First-principles data

compound & symmetry & case & theory & average volume per atom [Å³ per atom] \\
\hline
HfMnGe & P-62m & - & PET-OMat-S (machine-learned potential) & 15.9 \\
Mg2Ga2Ti2O9 & P-3c1 & no spin & r2SCAN+U+rVV10 & 10.0 \\